With r²SCAN, we obtain for aluminium sulphide in Pnma a unit cell volume of 413.6 Å³, a number of atoms in the cell of 20 and a volume per atom of 20.68 Å³. With r2SCAN+rVV10, we obtain for Ni2Ag3 in R-3m a unit-cell volume (hexagonal axes) of 217.0 Å³, a number of atoms in the cell of 15 and a volume per atom of 14.47 Å³. Calculations on AlIn3P4 in R3m with GGA-PBEsol yield a volume of the unit cell (hexagonal axes) of 578.0 Å³, a number of atoms in the cell of 24 and a volume per atom of 24.08 Å³. With r2SCAN+rVV10, we obtain for PdP2S6 in C2 a unit cell volume (Z = 2) of 375.1 Å³. Calculations on C4O2Se4 in P2_1/c with HSE06+D3 yield a unit cell volume of 408.6 Å³ and a number of formula units Z of 2. With r2SCAN+U, we obtain for Tl2CrCl5 in P4/mmm a cell volume V of 231.4 Å³ and a number of formula units Z of 1. With PET-OMat-S (machine-learned potential), we obtain for Zn2PbBeS4 in I-42m a volume of the conventional unit cell of 340.7 Å³, a number of formula units Z of 2 and a volume per atom of 21.29 Å³. With PET-OMat-S (machine-learned potential), we obtain for Al2MnMo3C2 in P3m1 a unit-cell volume of 102.4 Å³ and a number of formula units Z of 1. Calculations on GaAlPAs in P-4m2 with GGA-PBEsol yield a unit-cell volume of 172.0 Å³, a number of formula units Z of 2 and a volume per atom of 21.50 Å³. With r²SCAN, we obtain for LuSr2SbO6 in C2/m a conventional cell volume of 276.5 Å³ and a number of formula units Z of 2. Calculations on Ir4Zr3HfCa2 in C222 with PET-OMAD-S (machine-learned potential) yield a conventional cell volume of 435.5 Å³ and a number of formula units Z of 2. Calculations on theta-aluminium oxide with GGA-PBE yield a unit cell volume (20 atoms) of 192.1 Å³. With r2SCAN-L, we obtain for FeZr6Sb2 in P-62m a volume of the unit cell of 191.4 Å³, a number of atoms in the cell of 9 and a volume per atom of 21.27 Å³. Calculations on Ca2WO4 in I4/mmm with r²SCAN yield a unit-cell volume (Z = 2) of 183.8 Å³. With r2SCAN+U, we obtain for CoPdZrO6 in Pca21 a cell volume V (Z = 8) of 726.5 Å³ and a volume per atom of 10.09 Å³. With PET-OMat-S (machine-learned potential), we obtain for Si7C3Ge4 in R3m a conventional cell volume (hexagonal axes, Z = 3) of 687.2 Å³ and a volume per atom of 16.36 Å³. Calculations on MgSnPbTe3 in C2 with HSE yield a unit cell volume (Z = 2) of 373.2 Å³ and a volume per atom of 31.10 Å³. Calculations on Mg2NiSO3 in Amm2 with BEEF-vdW yield a conventional cell volume of 161.9 Å³ and a number of formula units Z of 2. With PBE0, we obtain for YAP (yttrium monoaluminate) a volume of the unit cell (20 atoms) of 202.6 Å³. With r2SCAN+rVV10, we obtain for Na3SI in Pnma a unit cell volume of 568.4 Å³, a number of atoms in the cell of 20 and a volume per atom of 28.42 Å³. Calculations on Pb2BeMgAs4 in I-4 with rSCAN yield a unit cell volume (16 atoms) of 419.0 Å³. Calculations on Li3FeO4 in P2/c with r2SCAN+U yield a cell volume (16 atoms) of 130.7 Å³. Calculations on Sc4PbBa2O9 in R-3m with GGA-PBEsol yield a unit cell volume (hexagonal axes) of 672.9 Å³ and a number of atoms in the cell of 48. Calculations on TiAl in Pmm2 with EAM (force field) (remark: doubtful: it relaxed to a cell whose proportions differ from the given one's by over 8%) yield a unit cell volume of 100.3 Å³ and a number of atoms in the cell of 6.